First-principles data

Task: estimate the r2SCAN result for SnGeSi2O8 (Pm).
Answer: mean distance from the Sn site to its 6 nearest neighbours 2.020 Å